{"compound": "WSi2N4 on Sb2Te2Se", "method": "r2SCAN+rVV10", "binding energy per unit area [meV/Å²]": 16.31, "interlayer distance d [angstrom]": 3.517, "interface dipole potential step [eV]": -0.151}
{"compound": "MoTe2 on WSe2", "method": "r2SCAN+rVV10", "binding energy per unit area [meV/Å²]": 17.26, "interlayer distance d [angstrom]": 3.729, "interface dipole potential step [eV]": -0.039}
{"compound": "bilayer with tungsten diselenide on top of tungsten disulfide", "method": "r2SCAN+rVV10", "binding energy per unit area [meV/Å²]": 17.7, "interlayer distance d [angstrom]": 3.49, "interface dipole potential step [eV]": -0.0292}
{"compound": "bilayer with WTeSe on top of tungsten diselenide", "method": "r2SCAN+rVV10", "binding energy per unit area [meV/Å²]": 17.54, "interlayer distance d [angstrom]": 3.54, "interface dipole potential step [eV]": 0.029}